First-principles data

r2SCAN run on triclinic ZnGa2Se2S2 [P1, No. 1] (remark: signs depend on the cell's orientation) finished: piezoelectric coefficient d31 = 0.0 pC/N, piezoelectric coefficient d32 = 0.0 pC/N, piezoelectric coefficient d33 = 0.0 pC/N, piezoelectric coefficient d34 = 0.4 pC/N, piezoelectric coefficient d35 = 0.8 pC/N, piezoelectric coefficient d36 = -2.7 pC/N
MACE-MPA-0 (machine-learned potential) run on trigonal In4Al2As3Sb3 [P3m1, No. 156], in the In4Al2P3Sb3 lattice (remark: without LO-TO splitting) finished: highest phonon wavenumber at q = 0 (without LO–TO splitting) = 346 cm^-1
SevenNet-0 (machine-learned potential) run on CuAl2-type In2Cu finished: formation energy from the elements = 0.0 eV/atom
r2SCAN run on B2 NiAl [Pm-3m] finished: formation energy from the elements = -0.7 eV/atom [experimental value: formation enthalpy = -120 kJ/mol (B2)]